Calculations on rhombohedral Cu3Zn in R-3m with LDA yield a cell volume (hexagonal axes, 12 atoms) of 137.4 Å³. With rSCAN, we obtain for rocksalt MgO a unit cell volume (Z = 4) of 74.24 Å³.